First-principles data

r2SCAN+U run on FrUCl₆ (R3̄m) finished: n-type DOS effective mass = 11 m₀, N_c at 300 K = 9.6e+20 cm⁻³, ΔE to next CB (same spin) = 0.00 eV, valence band DOS mass = 26 m₀, effective DOS N_v (T = 300 K) = 3.3e+21 cm⁻³, ΔE to next VB (same spin) = 0.04 eV
DFT (r2SCAN) run on MoNiAs (P6̄2m) finished: shortest Ni–As bond length = 2.30 Å, shortest Mo–As bond length = 2.51 Å
DFT (r2SCAN) run on (010) Bi₃AlTa₁₂O₃₆ surface (Cm) finished: E_surf = 0.90 J/m²
PET-OMat-S (machine-learned potential) run on NbVAl (Imma) finished: lowest ω_opt(Γ) (< 0 if imaginary) = 101.7 cm^-1
r2SCAN with HSE06 band edges run on Ag₃NSeO₃ (R3c), N-site S finished: charge-state transition level (+1/0) referenced to the VBM = 0.95 eV, charge-state transition level (+1/0) under the CBM = 0.90 eV, charge-state transition level (0/-1) referenced to the VBM = 1.34 eV, charge-state transition level (0/-1) under the CBM = 0.51 eV
r2SCAN with spin–orbit coupling run on Ag₃NbSe₄ (P4̄3m) finished: SO split-off energy = 0.065 eV, magnitude of the valence-band spin splitting = 0.00 meV, conduction-electron spin splitting = 0.00 meV
DFT (r2SCAN) run on Mg₃Al₂ (P4₁32) finished: V/N = 19.7 A^3/atom
LAK run on Sr₂CN₂BrI (Cm) finished: V/N = 26.2 A^3/atom